Within r²SCAN, NiSiTa in Pnma, #62 is found to have an unscreened plasma energy of the conduction electrons of 2.72 eV, a minimum unscreened plasma energy over polarizations of 2.33 eV, a lowest plasmon energy of 21.34 eV, an αs (opaque sample) of 48 %, a luminous transmittance of a 10 nm thick film of 23 % and a hyperbolic spectral bandwidth Δ(ħω) of 0.00 eV.
Within r²SCAN, tetragonal perovskite TiSnO3 in P4mm is found to have a 298 K rms displacement ⟨u_c²⟩^(1/2) of titanium atoms of 0.081 Å, a root-mean-square displacement of titanium perpendicular to the c axis at 298 K of 0.067 Å, a 298 K rms displacement ⟨u_c²⟩^(1/2) of tin atoms of 0.087 Å, a root-mean-square displacement of tin perpendicular to the c axis at 298 K of 0.111 Å, a 298 K rms displacement ⟨u_c²⟩^(1/2) of oxygen atoms of 0.099 Å and a root-mean-square displacement of oxygen perpendicular to the c axis at 298 K of 0.105 Å.
Within r²SCAN, the (011) face of γ-O2Te in P212121, #19 (top layer Te, then 2 O) is found to have a theoretical surface bandgap Eg of 3.36 eV.
Within r²SCAN, Mo2O5 in I-4 is found to have a ρ of 4.94 g cm⁻³, a formation energy with respect to competing phases of 35 meV/atom, a crystal binding energy relative to isolated atoms of 5.72 eV atom⁻¹ and a density of states at the Fermi energy of 0.24 per eV per atom.
cubic Cu(111) covered by hexagonal Zr3Al3C5(0001) was studied in r²SCAN+rVV10, where its work of interfacial separation equals 2.99 J/m^2, its shortest interfacial contact distance equals 2.42 Å and its contact potential across the interface equals -2.12 eV.
Within r²SCAN, Cu2MgSc2 in P4/mbm, #127 is found to have a density of electronic states at εF of 1.01 per eV per atom.
AcCoO5Pa in C2/c, #15 was studied in r²SCAN+U, where its me* (DOS) equals 12 m_e, its Nc at room temperature equals 1.1e+21 cm^-3, its gap to the next-higher conduction band in the same spin channel equals 0.00 eV, its mh equals 9.7 m_e, its valence-band density-of-states effective mass equals 7.9 m_e and its effective density of states for holes at room temperature equals 5.5e+20 cm^-3.
Within r²SCAN+rVV10 with HSE06 band edges, monoclinic InTaO4(010) grown on trigonal SiO2(10-10) is found to have a valence-band offset (InTaO4 minus SiO2) of -0.534 eV and a conduction-band offset (InTaO4 minus SiO2) of -3.04 eV.